r2SCAN meta-GGA run on Cu3Ti in Pmmn finished: unit cell volume = 100.8 Å³, number of formula units Z = 2